Calculated properties

We ran r2SCAN+rVV10 on Ba₂AuO₃ (space group Immm) and found that its volume of the conventional unit cell is 218.0 Å³ and its number of formula units Z is 2.
We ran DFT-r2SCAN on NaBiO₂ (space group C2/c) and found that its volume of the conventional unit cell is 248.4 Å³ and its number of atoms in the cell is 16.
We ran r2SCAN+rVV10 on RbKBr (space group P3m1) and found that its volume of the conventional unit cell is 157.3 Å³ and its number of atoms in the cell is 3.
When Ca₂CoO₃ (space group Immm) is calculated with BEEF-vdW, the volume of the conventional unit cell is 151.8 Å³ and the number of atoms in the cell is 12.
When Li₄CuNBr₂ (space group Immm) is calculated with DFT-PBEsol, the volume of the conventional unit cell is 269.7 Å³, the number of formula units Z is 2 and the volume per atom is 16.86 Å³.
We ran DFT (LDA) on zinc-blende ZnSe (space group F-43m) and found that its volume of the conventional unit cell is 171.5 Å³ and its number of formula units Z is 4.
When Mn₂FeSn₃ (space group Cmmm) is calculated with SevenNet-0 (machine-learned potential), the volume of the conventional unit cell (Z = 2) is 225.0 Å³.
We ran PBE+D3(BJ) on SiPbN₂F₂ (space group Cmmm) (remark: doubtful) and found that its volume of the conventional unit cell is 146.1 Å³, its number of atoms in the cell is 12 and its volume per atom is 12.18 Å³.
We ran DFT-r2SCAN on Y₂FeIr₂ (space group Immm) and found that its volume of the conventional unit cell (10 atoms) is 197.8 Å³ and its volume per atom is 19.78 Å³.
We ran DFT-PBEsol on InCuO (space group P4̄2m) and found that its volume of the conventional unit cell (12 atoms) is 202.3 Å³.
We ran DFT-HSE06 on Y₂C₃N₆ (space group C2/m) and found that its volume of the conventional unit cell (Z = 2) is 280.4 Å³.
When K₂HgSiS₂Se₂ (space group C2) is calculated with DFT-PBEsol, the volume of the conventional unit cell is 404.9 Å³ and the number of formula units Z is 2.
When SrUO4 (space group R-3m) is calculated with PBEsol+U, the volume of the conventional unit cell (hexagonal axes) is 243.9 Å³ and the number of formula units Z is 3.
We ran r2SCAN+SOC on Pd3Ge (space group I4/mcm) and found that its volume of the conventional unit cell (16 atoms) is 238.1 Å³.
When HfGa₂ (space group I4₁/amd) is calculated with DFT-r2SCAN, the volume of the conventional unit cell is 411.4 Å³ and the number of atoms in the cell is 24.
We ran r2SCAN+rVV10 on Pb5Bi2S8 (space group C2/m) and found that its volume of the conventional unit cell is 1571 Å³ and its number of atoms in the cell is 60.